La3GeSi in Pmmn was studied in r2SCAN, where its magnetic ordering temperature in the mean-field approximation equals 114 K and its Curie–Weiss temperature equals 103 K. tetragonal Rb2NiO2 in I4/mmm was studied in r²SCAN+U, where its magnetic ordering temperature in the mean-field approximation equals 8.2 K, its Curie–Weiss temperature equals -22 K, its magnon band width equals 2.1 meV and its fastest spin-wave speed equals 0.54 km/s. tetragonal SrPd2O4 in I4_1/a was studied in r2SCAN, where its magnetic ordering temperature in the mean-field approximation equals 535 K, its Curie–Weiss temperature equals 535 K and its magnon band width equals 443 meV. Within r2SCAN, orthorhombic SnIrO4 in Cmmm is found to have a magnetic ordering temperature in the mean-field approximation of 247 K, a Curie–Weiss temperature of 192 K and a magnon band width of 337 meV. Within r2SCAN, monoclinic Ca2PdRuO6 in C2/m is found to have a magnetic ordering temperature in the mean-field approximation of 209 K and a magnon band width of 435 meV. Within r²SCAN+U, monoclinic AgFe(SeO4)2 in C2/m is found to have a magnetic ordering temperature in the mean-field approximation of 29 K and a Curie–Weiss temperature of -33 K. monoclinic KTiVBr6 in C2/c was studied in r²SCAN+U+rVV10, where its magnetic ordering temperature in the mean-field approximation equals 33 K and its Curie–Weiss temperature equals 20 K. Within r2SCAN, hexagonal Sc2PdAl3 in P6_3/mmc is found to have a magnetic ordering temperature in the mean-field approximation of 254 K, a Curie–Weiss temperature of 254 K and a magnon band width of 463 meV. Within r²SCAN+U, monoclinic SrFe2(SeO3)4 in P2/m is found to have a magnetic ordering temperature in the mean-field approximation of 44 K and a Curie–Weiss temperature of -47 K. Within r2SCAN, V4Cr3 in R-3m (remark: The state that began with all its spins parallel has lost its moments, and lies 16 meV per spin above this order in r2SCAN, which is far less than parallel spins do in the model. So its spins don't follow the model, and none of these values can be relied on) is found to have a magnetic ordering temperature in the mean-field approximation of 1570 K, a Curie–Weiss temperature of -1990 K and a fastest spin-wave speed of 57 km/s. orthorhombic Ca2CuO3 (dicalcium cuprate) in Immm was studied in r2SCAN, where its magnetic ordering temperature in the mean-field approximation equals 490 K, its Curie–Weiss temperature equals -376 K, its magnon band width equals 486 meV and its fastest spin-wave speed equals 280 km/s. orthorhombic CrRuRh2 in Pmm2 was studied in r2SCAN, where its magnetic ordering temperature in the mean-field approximation equals 1340 K, its Curie–Weiss temperature equals -509 K, its magnon band width equals 470 meV and its fastest spin-wave speed equals 140 km/s. NaAgCoBr4 in I-4 was studied in r²SCAN+U+rVV10, where its magnetic ordering temperature in the mean-field approximation equals 1.4 K, its Curie–Weiss temperature equals 1.4 K and its magnon band width equals 0.95 meV. Within r²SCAN+U+rVV10, CsVCl3 in P63/mmc is found to have a magnetic ordering temperature in the mean-field approximation of 507 K, a Curie–Weiss temperature of -540 K, a magnon band width of 85 meV and a fastest spin-wave speed of 38 km/s. Within r2SCAN, monoclinic Na3FeSe3 in P2_1/c is found to have a magnetic ordering temperature in the mean-field approximation of 648 K, a Curie–Weiss temperature of -711 K, a magnon band width of 25 meV and a fastest spin-wave speed of 13 km/s. tetragonal Mg30NiFeO32 in P4/mmm was studied in r2SCAN, where its magnetic ordering temperature in the mean-field approximation equals 207 K, its Curie–Weiss temperature equals -151 K and its magnon band width equals 59 meV. Within r2SCAN, hexagonal CaFe2Al9 in P6/mmm is found to have a magnetic ordering temperature in the mean-field approximation of 275 K and a magnon band width of 292 meV. tetragonal V5Ru4Ir in P4/mmm was studied in r2SCAN, where its magnetic ordering temperature in the mean-field approximation equals 273 K, its Curie–Weiss temperature equals 171 K and its magnon band width equals 415 meV. Within r2SCAN, thiospinel manganese thiochromite is found to have a magnetic ordering temperature in the mean-field approximation of 147 K and a Curie–Weiss temperature of 37 K. When it is measured, the Curie-Weiss temperature is -10 K (fit above 300 K). Within r²SCAN+U, monoclinic CoRhF6 in C2 is found to have a magnetic ordering temperature in the mean-field approximation of 118 K and a Curie–Weiss temperature of 59 K.